First-principles data

Sr$_{2}$AlSbTe$_{5}$ (No. 36), 300 K by r²SCAN+rVV10 -> cubic anharmonic force as a percentage of the harmonic force at classical thermal displacements 21, percent 4-phonon contribution to τ⁻¹ of heat-carrying phonons 10, coherence contribution to lattice thermal conductivity in percent 18
Ca$_{3}$Pt$_{8}$Ag (No. 160) by DFT (r2SCAN) -> reflectivity for light of wavelength 450 nm 53 %, reflectivity for light of wavelength 550 nm 58 %, reflectivity for light of wavelength 633 nm 63 %, reflectivity for light of wavelength 650 nm 64 %
K$_{3}$RbCl$_{4}$ (No. 65) by PET-MAD-S 1.6+D3(BJ) (machine-learned potential) -> volume per atom 31.5 A^3/atom
CuSc$_{0.5}$Al$_{0.5}$O$_{2}$ (No. 194), randomly substituted solid solution by DFT (r2SCAN) -> formation energy per atom -2.40 eV atom⁻¹
Pt3Cu4Au (I4/mmm) by DFT (r2SCAN) -> ε′(633 nm) -8.5, dielectric loss factor ε″ at 633 nm wavelength 16
LuNiGa$_{4}$ (No. 63) by DFT (r2SCAN) -> Lu-site V$_{zz}$ 12.4 ×10²¹ V/m², EFG asymmetry (Lu) 0.33, size of the Lu NMR quadrupolar coupling C$_{Q}$ 1043 MHz, maximum lutetium nuclear quadrupole resonance (NQR) frequency 221 MHz, Ni-site V$_{zz}$ -1.70 ×10²¹ V/m², EFG asymmetry (Ni) 0.48
paraelectric cesium dihydrogen phosphate by LAK -> longitudinal sound speed 3.52 km/s, transverse speed of sound 1.80 km/s, T$_{D}$ 236 K
YBiO$_{4}$ (No. 13), vacant oxygen site, Wyckoff 4g, x = 0.25, y = 0.45, z = 0.98, equilibrium with the decomposition phases by r²SCAN with HSE06 band edges -> formation energy E$_{f}$ of the defect with charge +2 for a Fermi level at the top of the valence band -2.18 eV
Ti$_{2}$NbZn (No. 123) by DFT (r2SCAN) -> absorption cross section per unit volume of a small sphere in water from 400 to 700 nm 13 μm²/μm³, absorption cross section per unit volume of a small sphere in water from 700 to 1350 nm 5.0 μm²/μm³
K$_{3}$GeBS$_{5}$ (No. 2) by DFT (r2SCAN) -> magnetic moment 0.00 Bohr magnetons per atom
SrIr2P2 (I4/mmm), +1.5% uniaxial strain along [110] by PET-MAD-S 1.6 (machine-learned potential) -> volume per atom 19.2 A^3/atom
NpO(AsO$_{4}$) (No. 15) by DFT (r2SCAN) -> calculated bandgap energy 1.15 eV
TiV$_{6}$Mn$_{2}$ (No. 12), (100) face, film thickness 13.2 Å by MACE-MPA-0 (machine-learned potential) -> surface energy σ 2.83 J m-2
CaPtGeO$_{6}$ (No. 163) by DFT (r2SCAN) -> Ca c-axis RMS displacement at 298 K 0.073 Å, rms vibrational amplitude of calcium in a direction perpendicular to c at 298 K 0.087 Å, Pt c-axis RMS displacement at 298 K 0.070 Å, rms vibrational amplitude of platinum in a direction perpendicular to c at 298 K 0.054 Å, Ge c-axis RMS displacement at 298 K 0.083 Å, rms vibrational amplitude of germanium in a direction perpendicular to c at 298 K 0.062 Å
NbNi4P16 (C2/c) by DFT (r2SCAN) -> stiffness coefficient c$_{44}$ 79.9 GPa, stiffness coefficient c$_{55}$ 96.4 GPa, stiffness coefficient c$_{66}$ 86.6 GPa, stiffness coefficient c$_{15}$ 9.2 GPa, stiffness coefficient c$_{25}$ -5.6 GPa, stiffness coefficient c$_{35}$ -1.5 GPa
Ta3Co4Ge4 (Immm) by hybrid DFT (HSE06) -> volume per atom 13.5 A^3/atom